r²SCAN+U run on Sr₃LaTi₂O₈ (P1) finished: energy above the ground-state hull = 1 meV atom⁻¹, mass per unit volume = 5.36 g cm⁻³